Calculated properties

formula	space group	theory	remark	result
Fe7Cr6	R-3m, No. 166	PBEsol	doubtful; another spin order may be lower	net magnetic moment 3.12 μB per formula unit
CrPd6Au2	C2/m, No. 12	HSE06	not the ground state	total magnetic moment per formula unit 3.49 μB
CdTi2O5	Cmcm, No. 63	r²SCAN+rVV10	-	net magnetic moment 0.00 μB/formula unit
Ag3InGeO5	Cm, No. 8	r²SCAN	-	total magnetic moment per formula unit 0.00 μB
Mn3Ti2SnO12	Cmm2, No. 35	r²SCANh	-	total spin moment 3.00 μB per formula unit
GeSi2C3	Cmc2_1, No. 36	r²SCAN	-	net magnetic moment 0.00 μB/formula unit
Cd2SnSe4	I-4, No. 82	HSE06	-	total spin moment 0.00 μB/formula unit
AuCu3-type GdSn3	-	HSE12s	not the ground state	magnetic moment 7.15 μB/formula unit